Calculated properties

In3ScS6 (R3) | DFT-r2SCAN | cell volume V (hexagonal axes, 30 atoms): 661.5 Å³
PdNiV4 (P2/m) | DFT-PBEsol | cell volume: 76.15 Å³ | number of atoms in the cell: 6
Cr5Cu (Cmmm) | DFT-r2SCAN | cell volume V (Z = 2): 136.6 Å³
half-Heusler NiDySb | RPBE | cell volume (Z = 4): 263.9 Å³
Pb4As2O (I4/mmm) | DFT-PBEsol | unit cell volume (14 atoms): 354.4 Å³
Cd2Zn3O5 (R3m) | MACE-MPA-0 (machine-learned potential) | cell volume V (hexagonal axes, 30 atoms): 423.6 Å³
Mo3Ti5 (P4/mmm) | DFT-HSE06 | conventional cell volume: 130.6 Å³ | number of formula units Z: 1
AlHg2CsS4 (I-42d) | DFT-PBE | volume of the conventional unit cell (32 atoms): 1083 Å³ | volume per atom: 33.85 Å³
La2AuZnGe2 (P-6m2) | PET-MAD-S 1.6 (machine-learned potential) | unit cell volume: 141.9 Å³ | number of atoms in the cell: 6
Mn2BaP2 (I4/mmm) | DFT-r2SCAN | conventional cell volume (Z = 2): 213.1 Å³
VScO3 (R-3) | DFT-HSE06 | cell volume V (hexagonal axes): 326.1 Å³ | number of formula units Z: 6
Y4BSe2S (Cmmm) | DFT-HSE06 | cell volume: 356.7 Å³ | number of formula units Z: 2
Zn3NpAs3 (R-3) | DFT-r2SCAN | unit-cell volume (hexagonal axes): 919.8 Å³ | number of formula units Z: 6 | volume per atom: 21.90 Å³
Al5FePdSr (Imm2) | r2SCAN+rVV10 | unit cell volume (16 atoms): 295.3 Å³
Ga3Rh3W2VTi3 (Imm2) | DFT-PBEsol (remark: not the ground state) | volume of the conventional unit cell: 346.5 Å³ | number of formula units Z: 2
Pt3BaP2 (C2/m) | DFT-r2SCAN | cell volume: 243.2 Å³ | number of formula units Z: 2 | volume per atom: 20.27 Å³
PbCd (P4/mmm) | MACE-MPA-0 (machine-learned potential) | conventional cell volume (2 atoms): 55.54 Å³
Mn4RhAu3Sb4 (P-43m) | SevenNet-l3i5 (machine-learned potential) | cell volume V: 257.4 Å³ | number of formula units Z: 1
MnSrLi2Br6 (R3) | r2SCAN+U+rVV10 | cell volume (hexagonal axes, 30 atoms): 805.8 Å³
HgZnS2 (P3m1) | optB88-vdW | unit cell volume: 95.27 Å³ | number of atoms in the cell: 4
MnCs2F2Cl4 (I4/mmm) | DFT-PBEsol | unit-cell volume (18 atoms): 482.0 Å³ | volume per atom: 26.78 Å³
SnHfO4 (R-3m) | RPBE+U | unit cell volume (hexagonal axes, 18 atoms): 203.8 Å³ | volume per atom: 11.32 Å³
AlMg2Hg3Y3La3 (Imm2) | HSEsol | volume of the unit cell (Z = 2): 653.0 Å³
MgThN2 (P3m1) | DFT-r2SCAN | unit cell volume (Z = 1): 65.00 Å³
BaCdSbF (P4/nmm) | PBEsol+D3(BJ) | unit cell volume (Z = 2): 191.3 Å³
MnBiO3 (R3m) | rev-vdW-DF2 | conventional cell volume (hexagonal axes): 188.2 Å³ | number of atoms in the cell: 15
Co3ZrGe2 (C2/m) | DFT-r2SCAN | unit-cell volume (36 atoms): 501.8 Å³
InZr2N MAX phase | DFT-PBEsol | cell volume: 136.4 Å³ | number of atoms in the cell: 8
Al8Mn4Sc (I4/mmm) | DFT-PBEsol | cell volume V: 363.4 Å³ | number of formula units Z: 2 | volume per atom: 13.98 Å³
LaN (R3m) | optB86b-vdW | conventional cell volume (hexagonal axes): 110.8 Å³ | number of atoms in the cell: 6
GaAl3P2Sb2 (Pm) | TM | cell volume (8 atoms): 192.9 Å³ | volume per atom: 24.11 Å³
NpI2Cl5 (P-1) | r2SCAN+rVV10 | cell volume V: 537.9 Å³ | number of formula units Z: 2